DFT results

Calculations on Ti3V2Ga3 [P63/mcm] with r²SCAN yield a states at the Fermi level per eV per atom of its element (Ti 3d) of 0.55, a states at the Fermi level per eV per atom of its element (V 3d) of 0.45, a states at the Fermi level per eV per atom of its element (Ga 4s) of 0.004 and a states at the Fermi level per eV per atom of its element (Ga 4p) of 0.079.

Calculations on TaNb2Rh [P42/mmc] with r²SCAN yield a states at the Fermi level per eV per atom of its element (Ta 5d) of 0.42, a states at the Fermi level per eV per atom of its element (Nb 4d) of 0.51 and a states at the Fermi level per eV per atom of its element (Rh 4d) of 0.36.

Calculations on Mg8Ir4B [Fd-3m] with r²SCAN yield a states at the Fermi level per eV per atom of its element (Ir 5d) of 0.38 and a states at the Fermi level per eV per atom of its element (B 2p) of 0.46.

Calculations on Sc2MgZr [P4mm] with r²SCAN yield a states at the Fermi level per eV per atom of its element (Sc 3d) of 0.49 and a states at the Fermi level per eV per atom of its element (Zr 4d) of 0.69.

Calculations on NbWSi [Pnma] with r²SCAN yield a states at the Fermi level per eV per atom of its element (Nb 4d) of 0.79, a states at the Fermi level per eV per atom of its element (W 5d) of 0.71 and a states at the Fermi level per eV per atom of its element (Si 3p) of 0.092.

With r²SCAN, we obtain for LaNiPtAl [R3m] a states at the Fermi level per eV per atom of its element (La 5d) of 0.64, a states at the Fermi level per eV per atom of its element (La 4f) of 0.097, a states at the Fermi level per eV per atom of its element (Ni 3d) of 0.38, a states at the Fermi level per eV per atom of its element (Pt 5d) of 0.19 and a states at the Fermi level per eV per atom of its element (Al 3p) of 0.64.

Calculations on Ba2NiGe3 [Fmmm] with r²SCAN yield a states at the Fermi level per eV per atom of its element (Ba 5d) of 0.57, a states at the Fermi level per eV per atom of its element (Ni 3d) of 1.07, a states at the Fermi level per eV per atom of its element (Ge 4s) of 0.014 and a states at the Fermi level per eV per atom of its element (Ge 4p) of 0.58.

Calculations on UMnAsN [P4/nmm] with r²SCAN yield a states at the Fermi level per eV per atom of its element (U 6d) of 0.081, a states at the Fermi level per eV per atom of its element (U 5f) of 1.47, a states at the Fermi level per eV per atom of its element (Mn 3d) of 0.15, a states at the Fermi level per eV per atom of its element (As 4s) of 0.005, a states at the Fermi level per eV per atom of its element (As 4p) of 0.070 and a states at the Fermi level per eV per atom of its element (N 2p) of 0.020.

Calculations on ZrFeAs [Pnma] with r²SCAN yield a states at the Fermi level per eV per atom of its element (Zr 4d) of 0.42, a states at the Fermi level per eV per atom of its element (Fe 3d) of 0.49, a states at the Fermi level per eV per atom of its element (As 4s) of 0.007 and a states at the Fermi level per eV per atom of its element (As 4p) of 0.050.

With r2SCAN+rVV10, we obtain for Fe2TaTe3 [P21/m] a states at the Fermi level per eV per atom of its element (Fe 3d) of 0.32, a states at the Fermi level per eV per atom of its element (Ta 5d) of 0.27, a states at the Fermi level per eV per atom of its element (Te 5s) of 0.003 and a states at the Fermi level per eV per atom of its element (Te 5p) of 0.077.

Calculations on Nb12GaSn3 [Pmmm] with r²SCAN yield a states at the Fermi level per eV per atom of its element (Nb 4d) of 1.65, a states at the Fermi level per eV per atom of its element (Ga 4s) of 0.047, a states at the Fermi level per eV per atom of its element (Ga 4p) of 0.52, a states at the Fermi level per eV per atom of its element (Sn 5s) of 0.036 and a states at the Fermi level per eV per atom of its element (Sn 5p) of 0.39.

Calculations on Sr2Au6Al3 [R-3c] with r²SCAN yield a states at the Fermi level per eV per atom of its element (Sr 4d) of 0.44, a states at the Fermi level per eV per atom of its element (Au 5d) of 0.075 and a states at the Fermi level per eV per atom of its element (Al 3p) of 0.55.